1. TaW2Se2S4 (space group P3m1): r2SCAN+rVV10 cell volume 179.8 Å³, number of atoms in the cell 9
2. Pd8Au2S (space group P-1): r2SCAN meta-GGA cell volume (11 atoms) 172.7 Å³, volume per atom 15.70 Å³
3. ScGaNb2O8 (space group C222): r2SCAN meta-GGA cell volume 306.4 Å³, number of formula units Z 2
4. rock-salt ZrC: PET-MAD-S 1.6 (machine-learned potential) cell volume (Z = 4) 105.4 Å³
5. Ti5Os (space group Cmmm): r2SCAN meta-GGA cell volume (Z = 2) 196.0 Å³
6. CaZnGe (space group P63/mmc): r2SCAN meta-GGA cell volume 130.1 Å³, number of formula units Z 2
7. CdHgSe2 (space group Pmn21): r2SCAN+D3(BJ) cell volume 230.7 Å³, number of formula units Z 2
8. tetragonal SnO: PBE+D3(BJ) cell volume 69.91 Å³, number of atoms in the cell 4
9. AuPdSn2 (space group P3m1): PET-OMat-S (machine-learned potential) cell volume (Z = 3) 266.1 Å³, volume per atom 22.18 Å³
10. KBa3Ir6O19 (space group R3): r2SCAN meta-GGA cell volume (hexagonal axes) 1258 Å³, number of formula units Z 3, volume per atom 14.46 Å³
11. YScIn2N4 (space group Pmm2): GGA-PBEsol cell volume (8 atoms) 101.3 Å³
12. Os3Pd4 (space group C2/m): r2SCAN meta-GGA cell volume (14 atoms) 202.4 Å³, volume per atom 14.45 Å³
13. Cs2Pu2HfSe6 (space group C2/m): r2SCAN+rVV10 cell volume 749.5 Å³, number of formula units Z 2
14. HfSi (space group P63/mmc): GGA-PBEsol cell volume 92.91 Å³, number of atoms in the cell 4, volume per atom 23.23 Å³
15. Ti2Si2TeSe (space group P4mm): r2SCAN meta-GGA (remark: doubtful: it relaxed to a cell whose proportions differ from the given one's by over 8%) cell volume (6 atoms) 114.1 Å³
16. In8GaSn2 (space group Immm): r2SCAN meta-GGA cell volume (22 atoms) 586.3 Å³